Computed values

According to r2SCAN+rVV10, KCeSiS4 (P21) (at 600 K) has a 3rd-order/2nd-order force ratio in percent for thermal displacements with classical statistics of 26, a % of heat-carrying phonon scattering from 4ph processes of 16 and a coherences' conductivity κC as a percentage of total lattice thermal conductivity of 35. According to r2SCAN, BeCo2O4 (Fd-3m) has a bulk elastic modulus of 247 GPa. According to r2SCAN, Ti2Mn2Co2GeSi (P-4m2) has an unsigned quadrupole coupling constant (QCC) of Co of 3.29 MHz, a highest ν_NQR(Co) of 0.667 MHz, a principal component of the electric field gradient at the germanium site of 0.125 ×10²¹ V/m², a Ge quadrupolar asymmetry parameter ηQ of 0.00, an unsigned quadrupole coupling constant (QCC) of Ge of 0.594 MHz and a highest ν_NQR(Ge) of 0.099 MHz. According to PBEsol, inverse spinel Fe2TiO4 (Imma) has a magnetization M of 0.0 μB per atom. As measured, Fe2TiO4 (spinel, Fd-3m) has a saturation moment per atom of 0.0514 μB. At the r2SCAN level, HfW2O8 (P213) shows a bulk elastic modulus of 102 GPa. As measured, HfW2O8 (P213) has a bulk modulus of 69 GPa (α, 298 K). At the PBEsol level, HfTiMnNi (P4mm) shows a mean atomic volume of 14 Å³ per atom. According to r2SCAN+U+rVV10, LiWCl6 (P1) has an electron effective mass along an axis tilted 10 degrees from [1−10] of 4.2 mₑ, an electron effective mass along an axis tilted 10 degrees from [110] of 5.6 mₑ and an electron effective mass at 3° from c* of 38 mₑ. According to r2SCAN+rVV10, YO (P-3m1) has an average volume of yttrium atoms by Bader partitioning of 17.7 Å^3 and an average volume of oxygen atoms by Bader partitioning of 15.1 Å^3. At the r2SCAN level, CeEuV2O8 (I-4m2) shows a mean net atomic charge of Ce from Bader analysis of 2.38 e, a mean net atomic charge of Eu from Bader analysis of 2.03 e, a mean net atomic charge of V from Bader analysis of 2.26 e and a mean net atomic charge of O from Bader analysis of -1.12 e. According to r2SCAN+rVV10, Tl2RhCl6 (R-3) has a normalized first moment of the occupied Cl 3p projected density of states about EF of -2.39 eV. According to r2SCAN, MgMnRh4Ga2(001) surface (P4/mmm) (outermost layer a half layer of MgGa, subsurface 2 Rh) has a Δz of surface Ga (positive away from the slab center) of -0.27 Å and a Δz of surface Mg (positive away from the slab center) of 0.00 Å. At the HSE03+SOC level, YNiAl (P-62m) shows an electronic density of states near the Fermi level (within about 0.2 eV) of 0.650 states/eV per atom. At the r2SCAN+rVV10 level, FrLi2Te2 (P4/nmm) shows a theoretical energy band gap of 0.0 eV. According to strained cells' stresses (r2SCAN+rVV10), YBiTe3 (R-3m) (temperature: 600, bands: hse06, carriers: holes, doping: 19) has a longitudinal elastic modulus (AMSET input) of 49 GPa. At the r2SCAN+rVV10 level, Ge3SbSe6 (P21/m) shows a mean net atomic charge of Ge from Bader analysis of 0.85 e, a mean net atomic charge of Sb from Bader analysis of 0.96 e and a mean net atomic charge of Se from Bader analysis of -0.58 e. According to r2SCAN+rVV10, Ge13Se56S31 glass (at.%) (remark: a learned potential made the glass) has a density of 3.56 g cm⁻³. At the r2SCAN level, MnSc2S4 (C2/m) shows a hydrostatic pressure coefficient of the energy gap of -63.1 meV/GPa, a theoretical band gap volume deformation potential of 4.13 eV, a theoretical aV (lowest direct gap) of 4.13 eV, a d ln μ/d ln V of the magnetic moment μ of 0.12 and a K of 65.3 GPa. According to HSE06, orthorhombic K3SbS4 has a heat of formation of -1.0 eV per atom. At the r2SCAN level, AcTiAsO2 (Cmcm) (at 600 K) (remark: metallic, and in good metals electrons carry most of the heat; the lattice part leaves out scattering by electrons, so may be too high) shows an a-axis lattice thermal conductivity of 1.8 W/mK, a b-axis lattice thermal conductivity of 1.6 W/mK and a κL,c of 1.8 W/mK. According to r2SCAN, Pd9AgBi2 (P4/mmm) has a mean atomic volume of 17 Å³ per atom. According to LDA, L12 TaRh3 (Pm-3m) (+2.4% uniaxial strain along [001], other dimensions held) (remark: without LO-TO splitting) has an ω_max(Γ) of 220 cm^-1. At the r2SCAN+D4 level, LiBiSeI2 (P3c1) shows a mean atomic volume of 35 Å³ per atom. At the r2SCAN+U level, NiNpMoO6 (P-31c) shows a m(Ni) of -1.65 μ_B, a m(Np) of 1.30 μ_B, a m(Mo) of 1.05 μ_B and a m(O) of -0.10 μ_B. According to r2SCAN+rVV10, the monoclinic Y2GeO5(20-1)/fluorite CaF2(110) interface has an ideal work of separation of 0.99 J m-2, a d_min (film–substrate) of 2.14 Å and an interface dipole barrier of 1.58 eV.